Calculated properties

| formula | symmetry | theory | result |
|---|---|---|---|
| CsY2Br7 | Cmmm | DFT-HSE06 | volume of the conventional unit cell 730.1 Å³; number of formula units Z 2 |
| ordered VW0.5Mo0.5 | F-43m, cubic | DFT-r2SCAN | volume of the conventional unit cell 231.5 Å³; number of atoms in the cell 16 |